Computed values

When skutterudite Co2Se3Sn3 is calculated with r2SCAN, the mh* (ab plane) is 0.26 mₑ and the c-axis hole effective mass is 0.23 mₑ. When triclinic K3O4Rh (P-1, No. 2) is calculated with r2SCAN, the hole effective mass along a direction 24° from [111] is 3.5 mₑ, the hole effective mass mh* at 22° from [010] is 8.3 mₑ and the hole effective mass along a direction 18° from [11−1] is 27 mₑ. We ran r2SCAN on rhombohedral As2O8Sr3 (R-3m, No. 166) and found that its mh* (ab plane) is 5.3 mₑ and its c-axis hole effective mass is 2.1 mₑ. We ran r2SCAN on trigonal Ba2La2MgO12Ti3 (P-3, No. 147) and found that its mh* (ab plane) is 3.8 mₑ and its c-axis hole effective mass is 7.5 mₑ. We ran r²SCAN+rVV10 on monoclinic C3H9ClN2O2 (P21, No. 4) and found that its hole effective mass along a direction 20° from [10−1] is 13 mₑ, its b-axis hole effective mass is 16 mₑ and its hole effective mass along a direction 18° from [101] is 24 mₑ. When rhombohedral AsCl6Cu2Tl (R-3, No. 148) is calculated with r²SCAN+rVV10, the mh* (ab plane) is 5.2 mₑ and the c-axis hole effective mass is 20 mₑ. We ran r²SCAN+rVV10 on monoclinic Cu2MgSSiTe3 (Cm, No. 8) and found that its hole effective mass at 11° from the a* axis is 0.25 mₑ, its hole effective mass at 11° from the c axis is 1.2 mₑ and its b-axis hole effective mass is 2.3 mₑ. We ran r2SCAN on BaSrSi4O4N4 (P1) and found that its hole effective mass along a direction 4° from [011] is 2.0 mₑ, its mh* along [01−1] is 3.4 mₑ and its hole effective mass at 4° from the a* axis is 15 mₑ. We ran r²SCAN+U on orthorhombic FeMnO5Y (Pbam, No. 55) and found that its b-axis hole effective mass is 0.59 mₑ, its c-axis hole effective mass is 2.4 mₑ and its effective mass of holes in the a direction is 4.0 mₑ. When triclinic C11H13N5O6 (P-1, No. 2) is calculated with r²SCAN+rVV10, the hole effective mass along a direction 8° from [110] is 44 mₑ. When tetragonal Mg4O5V (I4/m, No. 87) is calculated with r²SCAN+U, the mh* (ab plane) is 22 mₑ. When rhombohedral BiCl6KLi2 (R-3, No. 148) is calculated with r²SCAN+rVV10, the mh* (ab plane) is 2.8 mₑ. We ran r²SCAN+rVV10 on monoclinic CsSe4TiY (P21/m, No. 11) and found that its b-axis hole effective mass is 0.47 mₑ, its mh* (8° from a) is 3.6 mₑ and its mh at 8° to the (001) plane normal is 15 mₑ. When Ag2ZrS3 (Cc) is calculated with r2SCAN, the hole effective mass at 13° from the a* axis is 0.54 mₑ, the b-axis hole effective mass is 1.4 mₑ and the hole effective mass at 13° from the c axis is 2.7 mₑ. When monoclinic BaCd2K2O4 (C2/m, No. 12) is calculated with r2SCAN, the b-axis hole effective mass is 2.6 mₑ, the mh at 4° to the (001) plane normal is 5.0 mₑ and the mh* (4° from a) is 9.6 mₑ. We ran r2SCAN on rhombohedral CeLi8O6 (R-3, No. 148) and found that its mh* (ab plane) is 3.0 mₑ and its c-axis hole effective mass is 2.5 mₑ. When orthorhombic SSc2Se2 (Immm, No. 71) is calculated with r2SCAN, the effective mass of holes in the a direction is 0.19 mₑ, the b-axis hole effective mass is 0.56 mₑ and the c-axis hole effective mass is 0.87 mₑ. We ran r²SCAN+rVV10 on monoclinic C8H6Br4 (P21/c, No. 14) and found that its b-axis hole effective mass is 1.2 mₑ, its hole effective mass along a direction 18° from [10−1] is 4.7 mₑ and its mh* along [101] is 19 mₑ. We ran r2SCAN on orthorhombic HfLa2N5V (Cmc21, No. 36) and found that its c-axis hole effective mass is 0.89 mₑ, its b-axis hole effective mass is 1.1 mₑ and its effective mass of holes in the a direction is 1.7 mₑ. We ran r2SCAN on CaIr2As2 (P3221) and found that its mh* (ab plane) is 1.1 mₑ and its c-axis hole effective mass is 0.66 mₑ. When monoclinic AsBi2PSr6 (P21/c, No. 14) is calculated with r²SCAN+rVV10, the mh at 7° to the (001) plane normal is 0.62 mₑ, the b-axis hole effective mass is 1.3 mₑ and the mh* (7° from a) is 2.4 mₑ. We ran r2SCAN on Cs2RbCa2F7 (I4/mmm) and found that its mh* (ab plane) is 2.8 mₑ. When tetragonal Co2GaSbV2 (I-42d, No. 122) is calculated with r2SCAN, the mh* (ab plane) is 1.7 mₑ and the c-axis hole effective mass is 2.5 mₑ. We ran r²SCAN+rVV10 on C12H13F3N2O5 (P1) and found that its effective mass of holes in the a direction is 4.8 mₑ.